Computed values

| formula | symmetry | method | result | lab value |
|---|---|---|---|---|
| LiCa2NiN2 | Pmmm | a learned potential, harmonic, at constant volume, without any electrons' part, on a structure that the potential relaxed and DFT didn't | MLIP harmonic C_V(298 K) 119.4 J/(mol K) | - |
| Sc6C2NS2 | C2/m, monoclinic | DFT (r2SCAN) | energy above the hull (EAH) 6 meV per atom; cohesive energy per atom 6.08 eV atom⁻¹; N(E_F) 0.27 per eV per atom; band value of the electronic specific heat coefficient 6.9 mJ/(mol K²); calculated density 3.57 g/cm3 | - |
| Ta2CrFe | Fm-3m, cubic | PBEsol+DMFT | coefficient of the T-linear term in the electronic heat capacity 5.324 mJ/(mol K²) | - |
| alpha-PbF2 | Pnma | DFT (PBEsol) | lowest Γ-point phonon frequency excluding acoustic modes (imaginary reported as negative) 22.79 cm^-1; orientation-averaged linear thermal expansion coefficient α_L(300 K) 20.60 ×10⁻⁶ K⁻¹; mean Gruneisen parameter ⟨γ⟩ (300 K) 1.277; isobaric heat capacity at 300 K 72.15 J/(mol K); entropy at 298.15 K 111.03 J/(mol K) | heat capacity = 72.3 J/(mol K) (orthorhombic), standard entropy = 110.5 J/(mol K) (orthorhombic); PbF2 (fluorite, Fm-3m): Grüneisen parameter = 0.8 (low-temperature limit); PbF2 (phase not stated): linear thermal expansion coefficient = 29 10⁻⁶/K (298 K) |
| VCo2Zn | I4/mmm, tetragonal | PBEsol+DMFT | coefficient of the T-linear term in the electronic heat capacity 17.372 mJ/(mol K²) | - |
| MgYScNi2 | I-4m2, tetragonal | PBEsol+DMFT | coefficient of the T-linear term in the electronic heat capacity 10.765 mJ/(mol K²) | - |
| PtZn2Ge | P63/mmc | DFT (r2SCAN) | energy above the hull (EAH) 114 meV per atom; cohesive energy per atom 3.40 eV atom⁻¹; N(E_F) 0.17 per eV per atom; band value of the electronic specific heat coefficient 1.64 mJ/(mol K²); calculated density 10.42 g/cm3; ΔE_f with SOC -0.261 eV atom⁻¹ | - |
| antiperovskite Sc3InB | Pm-3m | DFT (r2SCAN) | energy above the hull (EAH) 83 meV per atom; cohesive energy per atom 4.62 eV atom⁻¹; N(E_F) 0.83 per eV per atom; band value of the electronic specific heat coefficient 9.85 mJ/(mol K²); calculated density 4.22 g/cm3 | - |